First-principles data

formula, symmetry, theory, result
Tl4(IO3)I3, Cm, r2SCAN+rVV10, unit cell volume 654.5 Å³; number of formula units Z 2
Pb4CrV3O13, R3m, PBE+U, "volume of the unit cell (hexagonal axes, 63 atoms) 820.9 Å³; volume per atom 13.03 Å³"
Cu2In2S3Se, C2, PBEsol, unit cell volume (16 atoms) 344.4 Å³
RuCu4Au4, I4/mmm, PBEsol, unit-cell volume (Z = 2) 257.1 Å³; volume per atom 14.28 Å³
RbPS3, Immm, PBEsol, unit cell volume (Z = 4) 540.0 Å³; volume per atom 27.00 Å³
Ca3Cd2Cu2As4, P-3m1, PBEsol, unit cell volume 230.9 Å³; number of atoms in the cell 11; volume per atom 20.99 Å³
VBN2, P63mc, r2SCAN, unit-cell volume (Z = 2) 59.04 Å³
MgZn3STe3, Pmm2, r2SCAN, cell volume V 217.2 Å³; number of formula units Z 1
Hg2Pd3, C2/m, MACE-MPA-0 (machine-learned potential), unit-cell volume (Z = 2) 175.7 Å³
BaAuZn2Ga, Fmm2, r2SCAN+D4, conventional cell volume (20 atoms) 438.6 Å³
Ti2VGe6, C222, PET-MAD-S 1.6 (machine-learned potential), volume of the unit cell (Z = 2) 274.9 Å³
KCO3, R-3c, r2SCAN, "unit cell volume (hexagonal axes, Z = 6) 521.9 Å³"
2H delafossite YCuO2, -, vdW-DF, unit-cell volume (Z = 2) 130.3 Å³
Mo5Pt, Cmmm, r2SCAN, unit cell volume 187.0 Å³; number of atoms in the cell 12; volume per atom 15.58 Å³
PdSn4, Ccce, PBE, cell volume V (Z = 4) 512.0 Å³; volume per atom 25.60 Å³
V3Mo2Ru, P4/mmm, PBEsol, unit cell volume 82.34 Å³; number of atoms in the cell 6